| crystal | symmetry | theory | remark | result |
|---|---|---|---|---|
| hexagonal NdHI2 | P63/mmc | rVV10 | - | cell volume 228.8 Å³; number of formula units Z 2; volume per atom 28.59 Å³ |
| tetragonal Ga5NiTaTi | P4/mmm | HSE06 hybrid DFT | doubtful | cell volume (Z = 1) 121.6 Å³ |
| trigonal AlIn2SbAs2 | P-3m1 | BEEF-vdW | - | unit cell volume (Z = 1) 145.6 Å³ |
| trigonal HfIn2GeTe6 | P3 | r²SCAN+rVV10 | - | conventional cell volume 1939 Å³; number of formula units Z 6; volume per atom 32.31 Å³ |
| trigonal CrW2Se4Te2 | P3m1 | DFT-LDA | not the ground state; doubtful | unit cell volume 193.1 Å³; number of atoms in the cell 9 |
| trigonal Bi2Pb7 | P-31m | PET-MAD-S 1.6 (machine-learned potential) | - | conventional cell volume (Z = 1) 283.8 Å³; volume per atom 31.53 Å³ |
| tetragonal silver gallium telluride (AgGaTe2) | P-4m2 | r²SCAN0 | - | cell volume V (Z = 1) 121.1 Å³ |
| tetragonal SnInAu2Ba | I-4m2 | DFT (PBEsol) | - | conventional cell volume (10 atoms) 255.2 Å³; volume per atom 25.52 Å³ |
| tetragonal Al7AuSr2 | P-4m2 | r2SCAN meta-GGA | - | cell volume (10 atoms) 217.2 Å³ |
| monoclinic ZnSrP | C2/m | r²SCAN+SOC | - | conventional cell volume (Z = 4) 283.7 Å³; volume per atom 23.64 Å³ |
| cubic MoMgSrCdO6 | F-43m | MS0 | - | cell volume V (40 atoms) 482.4 Å³ |
| trigonal TiSi5C6 | P3m1 | DFT (PBE) | - | unit cell volume (12 atoms) 131.2 Å³ |